Q: What does revTPSS give for Nb6RuIr [Pm-3, cubic]?
A: The calculated E_gap is 0.00 eV.

Q: What does HSE06 give for Sc6SnGe2Te3 [C2/m]?
A: The calculated E_gap is 0.00 eV.

Task: estimate the r2SCAN0 result for InAlO3 [R3m, rhombohedral].
Answer: calculated E_gap 5.06 eV

Task: estimate the HSE06 result for the (110) surface of Pt8Ga [I4/mmm] (11.7 Å film).
Answer: calculated E_gap 0.00 eV